First-principles data

Mg₃Hf₂NbN₆ (C2/m, #12) | r2SCAN | average Bader volume per Mg atom 4.8 Å^3 | average Bader volume per Hf atom 10.2 Å^3 | average Bader volume per Nb atom 10.4 Å^3 | average Bader volume per N atom 14.4 Å^3
YSeI (Pmmn, #59) | r2SCAN+rVV10 | average Bader volume per Y atom 15.4 Å^3 | average Bader volume per Se atom 37.8 Å^3 | average Bader volume per I atom 51.6 Å^3
Zr₆ZnN (P1̄, #2) | r2SCAN | average Bader volume per Zr atom 20.3 Å^3 | average Bader volume per Zn atom 24.1 Å^3 | average Bader volume per N atom 12.1 Å^3
K₃Ce₂AcS₆ (C2/m, #12) | r2SCAN+rVV10 | average Bader volume per K atom 21.5 Å^3 | average Bader volume per Ce atom 20.8 Å^3 | average Bader volume per Ac atom 24.9 Å^3 | average Bader volume per S atom 35.9 Å^3
CrCo₃As₄ (Pm, #6) | r2SCAN | average Bader volume per Cr atom 10.3 Å^3 | average Bader volume per Co atom 10.9 Å^3 | average Bader volume per As atom 17.6 Å^3
Sr2Ni8P (Amm2) | r2SCAN | average Bader volume per Sr atom 16.0 Å^3 | average Bader volume per Ni atom 14.0 Å^3 | average Bader volume per P atom 16.8 Å^3
CsHfCl14 (P1) | r2SCAN+rVV10 | average Bader volume per Cs atom 36.3 Å^3 | average Bader volume per Hf atom 11.6 Å^3 | average Bader volume per Cl atom 29.7 Å^3
LaCu₄In₈ (I4/mmm, #139) | r2SCAN | average Bader volume per La atom 23.8 Å^3 | average Bader volume per Cu atom 15.9 Å^3 | average Bader volume per In atom 22.1 Å^3
SrCaSe2 (P4/mmm) | r2SCAN+rVV10 | average Bader volume per Sr atom 18.5 Å^3 | average Bader volume per Ca atom 14.7 Å^3 | average Bader volume per Se atom 39.9 Å^3
LaNi₂SbP (P4/nmm, #129) | r2SCAN | average Bader volume per La atom 20.6 Å^3 | average Bader volume per Ni atom 13.7 Å^3 | average Bader volume per Sb atom 24.3 Å^3 | average Bader volume per P atom 17.4 Å^3
Ti₃Ni₂Pt (P2/m, #10) | r2SCAN | average Bader volume per Ti atom 10.1 Å^3 | average Bader volume per Ni atom 16.2 Å^3 | average Bader volume per Pt atom 21.5 Å^3
WP₃O₉ (Cc, #9) | r2SCAN+U | average Bader volume per W atom 13.8 Å^3 | average Bader volume per P atom 2.8 Å^3 | average Bader volume per O atom 16.3 Å^3
NaB₁₃C₂ (Imma, #74) | r2SCAN | average Bader volume per Na atom 7.6 Å^3 | average Bader volume per B atom 6.8 Å^3 | average Bader volume per C atom 14.5 Å^3
Al₂CS (I4̄2d, #122) | r2SCAN | average Bader volume per Al atom 5.0 Å^3 | average Bader volume per C atom 23.4 Å^3 | average Bader volume per S atom 27.4 Å^3
Ba₂ScInS₅ (Cmc2₁, #36) | r2SCAN+rVV10 | average Bader volume per Ba atom 25.6 Å^3 | average Bader volume per Sc atom 10.7 Å^3 | average Bader volume per In atom 17.9 Å^3 | average Bader volume per S atom 30.0 Å^3
SrCuScS₃ (P2₁/m, #11) | r2SCAN | average Bader volume per Sr atom 18.5 Å^3 | average Bader volume per Cu atom 12.3 Å^3 | average Bader volume per Sc atom 10.1 Å^3 | average Bader volume per S atom 28.0 Å^3
SrNi₆P₂ (Cmmm, #65) | r2SCAN | average Bader volume per Sr atom 18.1 Å^3 | average Bader volume per Ni atom 11.6 Å^3 | average Bader volume per P atom 19.4 Å^3
Ni15Zn4Al (P4/mmm) | r2SCAN | average Bader volume per Ni atom 11.6 Å^3 | average Bader volume per Zn atom 10.4 Å^3 | average Bader volume per Al atom 4.9 Å^3
AgHfF₅ (Immm, #71) | r2SCAN | average Bader volume per Ag atom 21.2 Å^3 | average Bader volume per Hf atom 9.8 Å^3 | average Bader volume per F atom 16.8 Å^3
Zn₅GaAl₂ (Immm, #71) | r2SCAN | average Bader volume per Zn atom 16.1 Å^3 | average Bader volume per Ga atom 19.9 Å^3 | average Bader volume per Al atom 13.1 Å^3
BaPt (Cmcm, #63) | r2SCAN | average Bader volume per Ba atom 27.1 Å^3 | average Bader volume per Pt atom 32.1 Å^3
BaMg₂P₂ (Fddd, #70) | r2SCAN+rVV10 | average Bader volume per Ba atom 29.3 Å^3 | average Bader volume per Mg atom 6.5 Å^3 | average Bader volume per P atom 41.8 Å^3
La₄Rh₇Bi₆ (Im3̄m, #229) | r2SCAN | average Bader volume per La atom 21.1 Å^3 | average Bader volume per Rh atom 21.0 Å^3 | average Bader volume per Bi atom 25.5 Å^3
SrMo₂Si₂C (P4/mmm, #123) | r2SCAN | average Bader volume per Sr atom 16.8 Å^3 | average Bader volume per Mo atom 15.5 Å^3 | average Bader volume per Si atom 19.9 Å^3 | average Bader volume per C atom 11.7 Å^3
Ca2InAl (Amm2) | r2SCAN | average Bader volume per Ca atom 16.5 Å^3 | average Bader volume per In atom 44.0 Å^3 | average Bader volume per Al atom 37.7 Å^3
PdGa₂Sn (P2₁/m, #11) | r2SCAN | average Bader volume per Pd atom 19.5 Å^3 | average Bader volume per Ga atom 16.7 Å^3 | average Bader volume per Sn atom 21.6 Å^3
Cu₂CdGeTe₂Se₂ (Fmm2, #42) | r2SCAN+rVV10 | average Bader volume per Cu atom 16.1 Å^3 | average Bader volume per Cd atom 22.6 Å^3 | average Bader volume per Ge atom 18.8 Å^3 | average Bader volume per Te atom 35.6 Å^3 | average Bader volume per Se atom 29.2 Å^3
NiRhTe₄ (P2/m, #10) | r2SCAN+rVV10 | average Bader volume per Ni atom 12.8 Å^3 | average Bader volume per Rh atom 17.6 Å^3 | average Bader volume per Te atom 27.5 Å^3
Sr₅Mg₄Ga₄ (I4/m, #87) | r2SCAN | average Bader volume per Sr atom 24.5 Å^3 | average Bader volume per Mg atom 12.0 Å^3 | average Bader volume per Ga atom 50.6 Å^3
ZnMnSe₂ (P3m1, #156) | r2SCAN | average Bader volume per Zn atom 14.9 Å^3 | average Bader volume per Mn atom 15.1 Å^3 | average Bader volume per Se atom 32.8 Å^3
Ba2NbO(PO4)2F (P21) | r2SCAN | average Bader volume per Ba atom 24.9 Å^3 | average Bader volume per Nb atom 9.0 Å^3 | average Bader volume per P atom 2.9 Å^3 | average Bader volume per O atom 16.5 Å^3 | average Bader volume per F atom 16.0 Å^3
Mg2PdCu (P4/mmm) | r2SCAN | average Bader volume per Mg atom 5.7 Å^3 | average Bader volume per Pd atom 26.7 Å^3 | average Bader volume per Cu atom 23.9 Å^3